DFT (r2SCAN) gives Sc2Pd [Fd-3m] a mean Bader charge on scandium atoms of 1.28 e and a mean Bader charge on palladium atoms of -2.23 e. DFT (r2SCAN) gives NiNbHfGe₂ [C2/m] a mean Bader charge on hafnium atoms of 1.55 e, a mean Bader charge on niobium atoms of 0.94 e, a mean Bader charge on nickel atoms of -0.68 e and a mean Bader charge on germanium atoms of -0.90 e.